Calculated properties

CaIn2Sb2 [P63/mmc] was studied in r2SCAN+rVV10, where its cell volume V equals 317.1 Å³ and its number of atoms in the cell equals 10.